DFT results

Task: estimate the r2SCAN meta-GGA result for EuYB<sub>2</sub>O<sub>6</sub> (space group R-3, no. 148).
Answer: electron density of states mass 9.3 m_e, effective density of conduction states at 300 K 7.2e+20 per cm³, distance to the next conduction band of its spin 4.80 eV, distance to the conduction bottom of the other spin 3.89 eV, hole mass 2.1 m_e and hole density of states mass 1.5 m_e

Q: What does r2SCAN meta-GGA give for Al<sub>2</sub>GaCuRh<sub>2</sub>Hf<sub>3</sub> (space group Amm2, no. 38)?
A: The mean Bader basin volume (Hf) is 13.8 Å³, the mean Bader basin volume (Rh) is 24.1 Å³, the mean Bader basin volume (Cu) is 20.7 Å³, the mean Bader basin volume (Ga) is 16.7 Å³ and the mean Bader basin volume (Al) is 10.6 Å³.

Q: What does DFT-LDA give for TiNi<sub>4</sub>Ge<sub>3</sub> (space group Im-3m, no. 229)?
A: The density of states within about 0.2 eV of the Fermi level is 0.709 states/eV per atom.

Task: estimate the r2SCAN+rVV10 result for Bi<sub>4</sub>GeS<sub>7</sub> (space group Cm, no. 8).
Answer: calculated least direct gap 1.02 eV and calculated band gap with spin-orbit coupling 0.31 eV

Q: What does r2SCAN meta-GGA give for SnSr<sub>5</sub>Ge<sub>2</sub> (space group I4/mcm, no. 140)?
A: The states at the Fermi level per eV per atom of its element (Sr 4d) is 0.070, the states at the Fermi level per eV per atom of its element (Sn 5s) is 0.001, the states at the Fermi level per eV per atom of its element (Sn 5p) is 0.045, the states at the Fermi level per eV per atom of its element (Ge 4s) is 0.002 and the states at the Fermi level per eV per atom of its element (Ge 4p) is 0.21.

Q: What does r2SCAN meta-GGA give for InAg<sub>2</sub>Nd (space group Fm-3m, no. 225)?
A: The mean Bader basin volume (Nd) is 19.8 Å³, the mean Bader basin volume (Ag) is 22.8 Å³ and the mean Bader basin volume (In) is 23.6 Å³.

Q: What does N12 give for Cu2SnSiO6 (space group Pmm2) (remark: not the ground state)?
A: The largest spin moment on one atom is 0.578 μB.

Q: What does r2SCAN meta-GGA give for Zn<sub>2</sub>NaRb<sub>3</sub>F<sub>9</sub> (space group P-3m1, no. 164)?
A: The nearest neighbours (Zn–F) is 1.94 Å, the nearest neighbours (Na–F) is 2.25 Å and the nearest neighbours (Rb–F) is 2.88 Å.